Calculated properties

Ca4SeS3 (P2/c)
functional: r2SCAN shifted to the HSE06 gap
refractive index at long wavelengths: 2.16
electronic permittivity: 4.66
refractive index at 589 nm: 2.25
birefringence at long wavelengths: 0.000
birefringence at 589 nm: 0.000
Abbe number: 18

Y2TeO6 (P321)
functional: r2SCAN shifted to the HSE06 gap
refractive index at long wavelengths: 1.85
electronic permittivity: 3.44
refractive index at 589 nm: 1.88
birefringence at long wavelengths: 0.010
birefringence at 589 nm: 0.011
Abbe number: 49

strontium indium rhodium oxide (Sr2InRhO5) (Cmc21)
functional: r2SCAN shifted to the HSE06 gap
refractive index at long wavelengths: 2.15
electronic permittivity: 4.63
refractive index at 589 nm: 2.25
birefringence at long wavelengths: 0.181
birefringence at 589 nm: 0.231
Abbe number: 14

radium neptunium nitride (Ra2NpN3) (Cmme)
functional: r2SCAN shifted to the HSE06 gap
refractive index at long wavelengths: 2.90
electronic permittivity: 8.44
refractive index at 589 nm: 2.84
birefringence at long wavelengths: 0.280
birefringence at 589 nm: 1.133
onset of direct absorption at 1 per μm: 1.15 eV

lanthanum technetium oxide (La5Tc2O12) (C2/m)
functional: r2SCAN shifted to the HSE06 gap
refractive index at long wavelengths: 2.67
electronic permittivity: 7.15
refractive index at 589 nm: 2.57
birefringence at long wavelengths: 1.054
birefringence at 589 nm: 0.432
onset of direct absorption at 1 per μm: 0.64 eV

CeI2Br6 (C2/c)
functional: r2SCAN+rVV10 shifted to the HSE06 gap
refractive index at long wavelengths: 2.23
electronic permittivity: 4.96
refractive index at 589 nm: 2.24
birefringence at long wavelengths: 0.339
birefringence at 589 nm: 0.475
onset of direct absorption at 1 per μm: 1.18 eV

MgCrV(PO4)2(OH)2 (P-1)
functional: r2SCAN+U shifted to the HSE06 gap
refractive index at long wavelengths: 1.73
electronic permittivity: 3.00
refractive index at 589 nm: 1.76
birefringence at long wavelengths: 0.078
birefringence at 589 nm: 0.083
Abbe number: 41

thallium thulium yttrium sulfide (Tl4TmY3S8) (R-3m)
functional: r2SCAN+rVV10 shifted to the HSE06 gap
refractive index at long wavelengths: 2.57
electronic permittivity: 6.59
refractive index at 589 nm: 2.74
birefringence at long wavelengths: 0.089
birefringence at 589 nm: 0.111
onset of direct absorption at 1 per μm: 3.33 eV